Compound, Space group, Theory, Result
BaFePdAs2, P3m1, DFT (r2SCAN), volume of the unit cell 115.6 Å³; number of atoms in the cell 5; volume per atom 23.13 Å³
ordered RuMoSi1.5Ge0.5, P4mm, PET-OMat-S (machine-learned potential), cell volume (8 atoms) 109.6 Å³; volume per atom 13.69 Å³
SmAl4C3N, C2/m, DFT (r2SCAN), unit cell volume (36 atoms) 441.0 Å³; volume per atom 12.25 Å³
Rh2Cu7, P-31m, r²SCAN+rVV10, unit cell volume (Z = 1) 107.4 Å³; volume per atom 11.93 Å³